DFT results

crystal & space group & method & remark & result \\
\hline
MgZr2In & Fmmm & vdW-DF2 & - & unit-cell volume (Z = 4) 369.8 Å³; volume per atom 23.11 Å³ \\
TiAs & Fm-3m & PET-OMat-S (machine-learned potential) & - & unit-cell volume (Z = 4) 140.1 Å³; volume per atom 17.51 Å³ \\
SnMoS$_4$ & Imma & DFT-PBE & - & unit-cell volume 559.2 Å³; number of atoms in the cell 24 \\
Y$_2$RuRhGa & Imm2 & DFT (r2SCAN) & - & unit-cell volume 199.3 Å³; number of formula units Z 2 \\
CsReO2F4 & Cm & r²SCAN+rVV10 & - & unit-cell volume (16 atoms) 281.6 Å³; volume per atom 17.60 Å³ \\
MoReS$_2$Te$_2$ & Imm2 & DFT-PBEsol & - & unit-cell volume (24 atoms) 511.6 Å³ \\
Mn$_4$SnSe$_8$ & R$\bar{3}$m & DFT (r2SCAN) & - & unit-cell volume (hexagonal axes) 941.8 Å³; number of formula units Z 3 \\
gallium(II) selenide & F$\bar{4}$3m & PBE+D3(BJ) & - & unit-cell volume 227.6 Å³; number of formula units Z 4; volume per atom 28.45 Å³ \\
zinc nitride fluoride & I4$_1$/amd & DFT (r2SCAN) & - & unit-cell volume 176.3 Å³; number of formula units Z 4 \\
ruthenium metal & - & GFN1-xTB (tight binding) & - & unit-cell volume (2 atoms) 28.14 Å³ \\
monoclinic ReMo4S9Te & No. 8 & HSE06+D3(BJ) & - & unit-cell volume 519.3 Å³; number of formula units Z 2 \\
orthorhombic calcium dibromide & - & r²SCAN+rVV10 & - & unit-cell volume (6 atoms) 192.7 Å³ \\
Tl$_2$BaSnTe$_4$ & I$\bar{4}$2m & r²SCAN+rVV10 & - & unit-cell volume (16 atoms) 561.9 Å³ \\
BaSrZr$_2$O$_6$ & Amm2 & rigid-ion Morse (force field) & doubtful & unit-cell volume 291.5 Å³; number of formula units Z 2 \\
In3GaSe4 & R3m & r²SCAN+D3(BJ)-ATM & - & unit-cell volume (hexagonal axes) 683.0 Å³; number of formula units Z 3 \\
Pd$_3$AuIn & Cmcm & DFT-PBEsol & - & unit-cell volume (20 atoms) 327.0 Å³ \\
Rb$_2$SCl$_4$I$_2$ & I4/mmm & DFT-PBEsol & - & unit-cell volume 547.1 Å³; number of atoms in the cell 18 \\
Gd$_3$Ni$_7$B$_2$ & P6$_3$/mmc & DFT (r2SCAN) & - & unit-cell volume (Z = 2) 318.0 Å³; volume per atom 13.25 Å³ \\
Bi$_3$AsSe$_3$ & R3m & DFT (r2SCAN) & - & unit-cell volume (hexagonal axes) 712.1 Å³; number of atoms in the cell 21 \\
TaO$_2$(ClO$_2$) & C2 & r²SCAN+rVV10 & - & unit-cell volume (Z = 4) 352.6 Å³ \\
Rh$_5$Pb & P2/m & DFT-PBEsol & doubtful: it relaxed to a cell whose proportions differ from the given one's by over 8% & unit-cell volume (Z = 1) 89.14 Å³ \\
Zr$_6$PdIn & I4/mmm & DFT (r2SCAN) & - & unit-cell volume (16 atoms) 349.3 Å³; volume per atom 21.83 Å³ \\
W$_2$Si & I4/mcm & DFT (r2SCAN) & - & unit-cell volume 173.3 Å³; number of atoms in the cell 12 \\
LaNb7O19 & P1 & hybrid DFT (HSE06) & - & unit-cell volume (27 atoms) 365.9 Å³ \\